Calculated properties

| Compound | Space group | Method | Result |
|---|---|---|---|
| IrLi4O5 | P-1 | DFT-r2SCAN | hole effective mass m_h* at 13° from the b* axis 7.0 m0; hole effective mass at 7° from the c axis 15 m0; hole effective mass at 6 degrees from the direction perpendicular to the bc plane 16 m0 |
| C20H18OS | P21 | r2SCAN+rVV10 | hole effective mass at 12° from the c axis 7.1 m0; hole effective mass along b 7.7 m0; hole effective mass at 12 degrees from the direction perpendicular to the bc plane 15 m0 |
| C3KMnN3 | P21/c | DFT-r2SCAN | m*_h (15° off [10−1]) 1.8 m0; hole effective mass along b 2.0 m0; m*_h (21° off [101]) 2.5 m0 |
| BaCuGdSSe2 | Cmcm | r2SCAN+rVV10 | hole effective mass along the a axis 0.50 m0; hole effective mass along b 1.3 m0; effective mass of holes in the c direction 1.8 m0 |
| K2Mg(SO4)2·2H2O | P-1 | DFT-r2SCAN | hole mass 13° off the a-axis 4.0 m0; hole effective mass at 13 degrees from the direction perpendicular to the ab plane 8.9 m0; effective hole mass along a direction 17 degrees from the crystallographic b axis 30 m0 |
| ordered Mg0.25Zn0.75S | Pm | DFT-r2SCAN | hole effective mass along b 1.1 m0; hole effective mass at 2° from the c axis 1.3 m0; hole effective mass at 2 degrees from the direction perpendicular to the bc plane 1.7 m0 |
| C16H20Br4CdN6O8 | P-1 | r2SCAN+rVV10 | effective hole mass along a direction 5 degrees from the crystallographic b axis 2.3 m0; m*_h (19° off [1−11]) 6.2 m0; m*_h (9° off [10−1]) 31 m0 |
| K2Sc2TeS6 | C2/m | r2SCAN+rVV10 | hole effective mass along b 0.79 m0; hole effective mass along the a axis 1.0 m0; effective hole mass along the ab-plane normal 12 m0 |